Within DFT-PBEsol, RuCuAl2 [R3m] (lattice parameters set to AgCuAl2 values) (remark: doubtful) is found to have a Fermi-surface average of vF of 4.518 10⁵ m/s.
MoNi2Cu [P4/mmm] (lattice parameters set to MoPt2Cu values) was studied in DFT-HSE06 (remark: doubtful), where its Fermi-surface average of vF equals 5.518 10⁵ m/s.
Within DFT-PBEsol, Sc2OsNi [P4/mmm] is found to have a Fermi-surface average of vF of 4.677 10⁵ m/s, a Voigt–Reuss–Hill shear modulus of 69.32 GPa, an E_Hill of 179.2 GPa, an elastic modulus C11 of 258.3 GPa, an elastic modulus C12 of 95.24 GPa and an elastic modulus C13 of 89.69 GPa.
MgZr3 [I4/mmm] (+1.5% biaxial (001) strain at constant perpendicular cell length) was studied in r²SCAN+D3(BJ) (remark: doubtful), where its Fermi-surface average of vF equals 2.384 10⁵ m/s.
WMoRh2 [Cmmm] was studied in OFR2 (remark: doubtful), where its Fermi-surface average of vF equals 6.199 10⁵ m/s.
ordered Ba0.5Sr0.5 [P63/mmc] was studied in MS-B86bl (remark: doubtful), where its Fermi-surface average of vF equals 2.220 10⁵ m/s.
CuSnBi [I4mm] was studied in rev-vdW-DF2 (remark: doubtful), where its Fermi-surface average of vF equals 8.531 10⁵ m/s.